First-principles data

Q: What does GGA-PBEsol give for Co3Fe2Ge [P-3m1, No. 164]?
A: The ΔEf is -0.14 eV/atom.

Q: What does GGA-PBEsol give for Br4CsF2KV [I-4m2, No. 119]?
A: The ΔEf is -1.93 eV/atom.

Task: estimate the r²SCAN result for CuFeGe2Y [I-4m2, No. 119].
Answer: ΔEf -0.48 eV/atom

Q: What does r²SCAN give for Ge2Hf2Nb [P4/mbm, No. 127]?
A: The ΔEf is -0.76 eV/atom.

Q: What does GGA-PBEsol give for FeNi2Te3 [R-3c, No. 167]?
A: The ΔEf is -0.15 eV/atom.

Q: What does r2SCAN+U+rVV10 give for Cl4I2Rb2V [I4/mmm, No. 139]?
A: The ΔEf is -1.50 eV/atom.

Task: estimate the r2SCAN+rVV10 result for Y8Bi5Sn3Te24 [Cm].
Answer: ΔEf -0.92 eV/atom

Task: estimate the r²SCAN result for F8K3Re [P6_3mc, No. 186].
Answer: ΔEf -2.78 eV/atom

Q: What does r2SCAN+U give for a configurationally random alloy of Sr2V0.75Sn0.25O4 [I4/mmm, No. 139]?
A: The ΔEf is -2.93 eV/atom.

Q: What does r2SCAN+U give for Ba3O6W [P2_1/c, No. 14]?
A: The ΔEf is -2.93 eV/atom.

Q: What does HSE give for BaCuGaP2 [Imma]?
A: The ΔEf is -0.73 eV/atom.

Task: estimate the r²SCAN result for FeMoTa4 [P4/mmm, No. 123].
Answer: ΔEf -0.10 eV/atom

Q: What does GGA-PBEsol give for α-O3U [P-3m1, No. 164]?
A: The ΔEf is -2.99 eV/atom.
Experimentally, O3U (phase not stated) has a formation enthalpy of -294 kcal/mol (298 K).

Task: estimate the r²SCAN result for CuLaSb [P-6m2, No. 187].
Answer: ΔEf -0.90 eV/atom

Task: estimate the r²SCAN result for BaPd2In4 [Pnma].
Answer: ΔEf -0.62 eV/atom

Q: What does r²SCAN give for Ge2Ni [I4/mcm, No. 140]?
A: The ΔEf is 0.01 eV/atom.

Task: estimate the r2SCAN+rVV10 result for C12H24MnN6O8 [P-1, No. 2].
Answer: ΔEf -0.51 eV/atom

Q: What does SevenNet-l3i5 (machine-learned potential) give for O8U3 [Cmmm, No. 65]?
A: The ΔEf is -3.19 eV/atom.
In the lab, O8U3 (orthorhombic, Amm2) shows a formation enthalpy of -3574.8 kJ/mol, or -3.3682 eV/atom (298 K).

Q: What does r²SCAN give for GaNiRuZn [F-43m, No. 216]?
A: The ΔEf is -0.28 eV/atom.

Q: What does r²SCAN give for Cs4MgCdPb2 [C2/m]?
A: The ΔEf is -0.27 eV/atom.

Task: estimate the r2SCAN+rVV10 result for CsHoI6Li2 [R-3, No. 148].
Answer: ΔEf -1.54 eV/atom

Q: What does GGA-PBEsol give for Bi4CaCs4Mg2Sr [Ama2, No. 40]?
A: The ΔEf is -0.62 eV/atom.

Q: What does r2SCAN+rVV10 give for Tl3LaCe2Se6 [C2/m]?
A: The ΔEf is -1.60 eV/atom.

Task: estimate the SCAN+rVV10 result for BaIrPtSi2 [I-4m2, No. 119].
Answer: ΔEf -0.89 eV/atom